DFT results

DFT (PBEsol) gives Co5PdNi2 in R3m (at 5 GPa) a lattice constant a of 2.493 Å, a lattice constant c of 48.30 Å, a density of 9.938 g/cm³, a mean distance to the nearest neighbour of 2.433 Å, a shortest distance from Co to its first shell of neighbours of 2.409 Å and a longest distance from Co to its first shell of neighbours of 2.612 Å.